Computed values

Task: estimate the r2SCAN+rVV10 result for CaBiO₂Br (space group No. 63).
Answer: theoretical density 6.20 g/cm³, energy above the convex hull of competing phases -75 meV per atom and crystal binding energy relative to isolated atoms 4.55 eV/atom